Calculated properties

r²SCAN shifted to the HSE06 gap predicts that triclinic Gd1 La3 N4 (P1) has a calculated onset above band gap of 0.07 eV, an onset of direct absorption at 10 per μm of 2.02 eV, a direct absorption at 589 nm of 12 per μm and an efficiency of an ideal solar cell 0.5 μm thick by direct absorption of 28.0 %. r2SCAN gives Zr2NiRuBi2 (I-42d) a mean on site force constant (Zr) of 157 N/m, a mean on site force constant (Ni) of 117 N/m, a mean on site force constant (Ru) of 195 N/m and a mean on site force constant (Bi) of 170 N/m. r²SCAN+rVV10 gives K5TlCl6 (C2/m) a hole mass (at 11° from [101]) of 4.1 m_e, a hole mass (at 11° from [10−1]) of 7.3 m_e and a hole mass (along b) of 27 m_e. r²SCAN with HSE06 band edges gives a vanadium atom occupying a Zn lattice site in cubic O8 Ti3 Zn2 (P4₃32) (defect formation energy minimized over growth conditions) (remark: further charges may be stable) a formation energy with Fermi level at valence band top (charge +3) of -8.51 eV, a formation energy with Fermi level at valence band top (charge +2) of -5.69 eV and a formation energy with Fermi level at valence band top (charge +1) of -2.86 eV. PBEsol predicts that orthorhombic As2 Fe1 V1 (Pmc2₁) has a magnetic moment of 0.3 μB/atom. PBEsol gives trigonal ordered Hg₀.₅Cd₀.₅Se (P3m1) a calculated band gap of 0.0 eV. r²SCAN+rVV10 predicts that trigonal ordered In₀.₅Ga₀.₅Se₀.₅S₀.₅ (P3m1) has a gap slope with pressure of -99.7 meV/GPa, a calculated gap slope with log volume of 2.54 eV, a calculated least direct gap slope with log volume of 2.54 eV and a hydrostatic bulk modulus of 25.5 GPa. r²SCAN shifted to the HSE06 gap gives Cs2PaF7 (C2/c) an onset of direct absorption at 1 per μm of 6.42 eV, a calculated onset above band gap of 0.14 eV, an onset of direct absorption at 10 per μm of 6.61 eV, a direct absorption at 589 nm of 0.00 per μm and an efficiency of an ideal solar cell 0.5 μm thick by direct absorption of 0.0 %. As measured, K1 O1 (Cmce) has a formation enthalpy of -494.1 kJ/mol for K2O2, or -1.28 eV/atom (298.15 K). WC gives orthorhombic K1 O1 (Cmce) a formation energy of -1.3 eV/atom. r²SCAN+rVV10 predicts that monoclinic Sb1 Te4 V1 (C2/m) has a formation energy of -0.2 eV/atom. r²SCAN+rVV10 predicts that cubic YPt₃(100)/orthorhombic BeO₂H₂(001) has a shortest distance across of 2.14 Å and an interface dipole of 0.479 eV. r²SCAN+rVV10 gives orthorhombic Ge1 I8 Sr3 (C222) a mean Bader basin volume (Sr) of 20.3 Å³, a mean Bader basin volume (Ge) of 19.8 Å³ and a mean Bader basin volume (I) of 55.2 Å³. r2SCAN gives H6InGaN2F6 (Cm) an electron effective mass of 0.55 m_e. r2SCAN predicts that tetragonal Cu1 Si1 Y1 (I4₁md) has a field gradient Vzz (Y) of 0.55 ×10²¹ V/m², a field gradient's asymmetry (Y) of 0.33, a field gradient Vzz (Cu) of 4.81 ×10²¹ V/m², a field gradient's asymmetry (Cu) of 0.15, a quadrupole coupling size (Cu) of 25.6 MHz and a highest NQR line (Cu) of 12.8 MHz. r2SCAN gives orthorhombic CsH₂AsO₄ (at 300 kelvin) a cubic forces at classical thermal displacements percent of harmonic of 18, a four phonon percent of heat carrying phonons scattering of 26 and a tunnelling percent of conductivity of 52. Experimentally, MnB (Pnma) has a saturation moment per atom of 0.96 μB. r2SCAN predicts that β-MnB has a magnetic moment of 1.0 μB/atom.